Calculated properties

| Compound | Space group | Functional | Result |
|---|---|---|---|
| Y5Al3 | I4/mcm | r2SCAN | avg. Bader charge (Y) 1.32 e; avg. Bader charge (Al) -2.19 e |
| Br6 Cu1 Pd2 | C2/c | r2SCAN+U+rVV10 | avg. Bader charge (Cu) 0.72 e; avg. Bader charge (Pd) 0.50 e; avg. Bader charge (Br) -0.29 e |
| Ba2 La1 Te3 | C2/m | r2SCAN+rVV10 | avg. Bader charge (Ba) 1.32 e; avg. Bader charge (La) 1.65 e; avg. Bader charge (Te) -1.43 e |
| F8 Hg2 K1 Rh1 | P2/m | r2SCAN | avg. Bader charge (K) 0.89 e; avg. Bader charge (Hg) 1.33 e; avg. Bader charge (Rh) 1.69 e; avg. Bader charge (F) -0.66 e |
| Co2 Ga3 Y1 | Cmcm | r2SCAN | avg. Bader charge (Y) 1.64 e; avg. Bader charge (Co) -0.52 e; avg. Bader charge (Ga) -0.20 e |
| Fe1 P1 Ti1 | P2₁/m | r2SCAN | avg. Bader charge (Ti) 1.41 e; avg. Bader charge (Fe) 0.06 e; avg. Bader charge (P) -1.48 e |
| Ir3 Sc2 Zn1 | P3̄m1 | r2SCAN | avg. Bader charge (Sc) 1.62 e; avg. Bader charge (Ir) -1.24 e; avg. Bader charge (Zn) 0.48 e |
| Pt2 Sr2 Zn3 | C2/m | r2SCAN | avg. Bader charge (Sr) 1.34 e; avg. Bader charge (Pt) -1.40 e; avg. Bader charge (Zn) 0.04 e |
| Ir2 Si1 Zn1 | Cmcm | r2SCAN | avg. Bader charge (Ir) -1.07 e; avg. Bader charge (Zn) 0.62 e; avg. Bader charge (Si) 1.51 e |
| Ba4 Fe1 O9 Rh2 | P321 | r2SCAN+U | avg. Bader charge (Ba) 1.57 e; avg. Bader charge (Fe) 1.78 e; avg. Bader charge (Rh) 1.38 e; avg. Bader charge (O) -1.20 e |
| In3 Na4 S8 Sc1 | R3̄m | r2SCAN | avg. Bader charge (Na) 0.86 e; avg. Bader charge (Sc) 1.92 e; avg. Bader charge (In) 1.47 e; avg. Bader charge (S) -1.22 e |
| Cu2 Mg3 | P4/mbm | r2SCAN | avg. Bader charge (Mg) 1.44 e; avg. Bader charge (Cu) -2.16 e |
| Gd2 O5 Zr1 | Cmcm | r2SCAN | avg. Bader charge (Gd) 2.14 e; avg. Bader charge (Zr) 2.66 e; avg. Bader charge (O) -1.39 e |
| NbRuPd | Cmcm | r2SCAN | avg. Bader charge (Nb) 1.29 e; avg. Bader charge (Ru) -0.81 e; avg. Bader charge (Pd) -0.48 e |
| Ca1 Ir1 P1 | Pmc2₁ | r2SCAN | avg. Bader charge (Ca) 1.43 e; avg. Bader charge (Ir) -0.89 e; avg. Bader charge (P) -0.54 e |
| Fe1 Ge4 Pt3 Y2 | P4̄m2 | r2SCAN | avg. Bader charge (Y) 1.81 e; avg. Bader charge (Fe) 0.32 e; avg. Bader charge (Pt) -1.39 e; avg. Bader charge (Ge) 0.05 e |